First-principles data

According to r²SCAN+rVV10, monoclinic Cs₈Br₃Cl₄F (space group C2/m) has an EFG V_zz (F) of 0.31 ×10²¹ V/m² and a fluorine electric field gradient (EFG) asymmetry parameter of 0.27. At the r²SCAN+rVV10 level, monoclinic ZrPbK₂Te₄ (space group P2/m) shows an EFG V_zz (Pb) of 4.93 ×10²¹ V/m², a lead electric field gradient (EFG) asymmetry parameter of 0.13, an EFG V_zz (Zr) of -5.86 ×10²¹ V/m², a zirconium electric field gradient (EFG) asymmetry parameter of 0.04, an abs(C_Q) for Zr of 24.9 MHz and a highest ν_NQR(Zr) of 7.48 MHz. According to r²SCAN+U, monoclinic MnP₂O₇ (space group P2₁/c) has an EFG V_zz (Mn) of 0.46 ×10²¹ V/m², a manganese electric field gradient (EFG) asymmetry parameter of 0.95, an abs(C_Q) for Mn of 3.70 MHz and a highest ν_NQR(Mn) of 0.988 MHz. At the DFT (r2SCAN) level, Rb2U3ZrO12 (space group R-3m) shows an EFG V_zz (Rb) of 0.143 ×10²¹ V/m², a rubidium electric field gradient (EFG) asymmetry parameter of 0.00, an abs(C_Q) for Rb of 0.463 MHz, a highest ν_NQR(Rb) of 0.231 MHz, an EFG V_zz (U) of 14.1 ×10²¹ V/m² and a uranium electric field gradient (EFG) asymmetry parameter of 0.74. At the DFT (r2SCAN) level, monoclinic Mn₃CaN₃ (space group P2₁/m) shows an EFG V_zz (Ca) of -1.22 ×10²¹ V/m², a calcium electric field gradient (EFG) asymmetry parameter of 0.57, an abs(C_Q) for Ca of 1.20 MHz and a highest ν_NQR(Ca) of 0.249 MHz. According to r²SCAN+rVV10, monoclinic SbSeO₃F (space group P2₁/m) has an EFG V_zz (Sb) of -35.2 ×10²¹ V/m², an antimony electric field gradient (EFG) asymmetry parameter of 0.18, an abs(C_Q) for Sb of 462 MHz, a highest ν_NQR(Sb) of 138 MHz, an EFG V_zz (Se) of -35.1 ×10²¹ V/m² and a selenium electric field gradient (EFG) asymmetry parameter of 0.10. At the DFT (r2SCAN) level, rhombohedral SrBi₂O₆Te (space group R3) shows an EFG V_zz (Sr) of -0.54 ×10²¹ V/m², a strontium electric field gradient (EFG) asymmetry parameter of 0.00, an abs(C_Q) for Sr of 4.02 MHz, a highest ν_NQR(Sr) of 0.670 MHz, an EFG V_zz (Te) of -51.4 ×10²¹ V/m² and a tellurium electric field gradient (EFG) asymmetry parameter of 0.00. According to DFT (r2SCAN), hexagonal Ga₂Rh₃La (space group P6/mmm) has an EFG V_zz (Ga) of -8.21 ×10²¹ V/m², a gallium electric field gradient (EFG) asymmetry parameter of 0.00, an abs(C_Q) for Ga of 33.9 MHz and a highest ν_NQR(Ga) of 17.0 MHz. According to r²SCAN+rVV10, rhombohedral Ca₃Te₂ (space group R3̄m) has an EFG V_zz (Te) of 3.49 ×10²¹ V/m² and a tellurium electric field gradient (EFG) asymmetry parameter of 0.00. At the DFT (r2SCAN) level, tetragonal BiAgMg₂ (space group P4/mmm) shows an EFG V_zz (Mg) of -0.51 ×10²¹ V/m², a magnesium electric field gradient (EFG) asymmetry parameter of 0.13, an abs(C_Q) for Mg of 2.45 MHz, a highest ν_NQR(Mg) of 0.731 MHz, an EFG V_zz (Ag) of -1.57 ×10²¹ V/m² and a silver electric field gradient (EFG) asymmetry parameter of 0.00. According to DFT (r2SCAN), trigonal IrMnAgO₆ (space group P3̄1c) has an EFG V_zz (Ag) of 2.81 ×10²¹ V/m², a silver electric field gradient (EFG) asymmetry parameter of 0.00, an EFG V_zz (Mn) of 0.66 ×10²¹ V/m², a manganese electric field gradient (EFG) asymmetry parameter of 0.00, an abs(C_Q) for Mn of 5.23 MHz and a highest ν_NQR(Mn) of 1.57 MHz. At the DFT (r2SCAN) level, tetragonal BeZn₄S₅ (space group I4̄m2) shows an EFG V_zz (Be) of 0.19 ×10²¹ V/m², a beryllium electric field gradient (EFG) asymmetry parameter of 0.00, an abs(C_Q) for Be of 0.243 MHz and a highest ν_NQR(Be) of 0.122 MHz.